Formula; Space group; Case; Theory; Result
PdZr3S6; R-3; -; r2SCAN; ΔHf -1.59 eV atom⁻¹
LaMgBi; I4/mmm; -; r2SCAN; "ρ_calc 6.95 g/cc; E_hull (compound itself excluded from the hull) 101 meV atom⁻¹; N(EF) 0.41 per eV per atom"
Na3VS4; I-43m; gap: G0W0; the Bethe-Salpeter equation (on r2SCAN's bands); "BSE binding energy of the lowest singlet exciton 0.362 eV; E(first bright exciton) − E(S1) 59 meV; total oscillator strength density of the lowest-lying bright exciton 1.48 per nm³; first bright exciton's oscillator strength in its most strongly absorbed polarisation 1.5 per nm³; E(S1) − E(T1) 120.0 meV"
NaAlSe2; I4/mcm; -; HSE06; theoretical lowest direct bandgap 3.61 eV